r2SCAN run on Y₂C₂S (space group C2/c) finished: unit cell volume (20 atoms) = 344.8 Å³, volume per atom = 17.24 Å³
r2SCAN run on BaLaMg₂ (space group P4/mmm) finished: unit cell volume (Z = 1) = 146.1 Å³
PBEsol run on HgZnS₂ (space group P3m1) finished: unit cell volume = 88.81 Å³, number of formula units Z = 1, volume per atom = 22.20 Å³
r2SCAN run on CuAl₂PN₄ (space group Pc) finished: unit cell volume = 160.0 Å³, number of atoms in the cell = 16
r2SCAN run on Na₂PdCl₅ (space group P-1) finished: unit cell volume = 393.6 Å³, number of atoms in the cell = 16
PET-MAD-S 1.6 (machine-learned potential) run on CaSiH6 (space group R-3) finished: unit cell volume (hexagonal axes) = 230.4 Å³, number of atoms in the cell = 24
WC run on Al₂InF₉ (space group P-3m1) finished: unit cell volume (12 atoms) = 166.2 Å³, volume per atom = 13.85 Å³
EAM (force field) run on PtFe (space group R-3m) finished: unit cell volume (hexagonal axes, Z = 3) = 75.82 Å³
r2SCAN run on RbTaNiAs₂ (space group I-4m2) finished: unit cell volume = 234.0 Å³, number of formula units Z = 2
PBE+U run on Cd₃NiCr₈O₁₆ (space group Cm) finished: unit cell volume (56 atoms) = 656.9 Å³
r2SCAN run on full-Heusler Ni₂ZrGa finished: unit cell volume = 222.9 Å³, number of atoms in the cell = 16
rVV10 run on TlGaSSe (space group P-6m2) finished: unit cell volume = 217.3 Å³, number of formula units Z = 2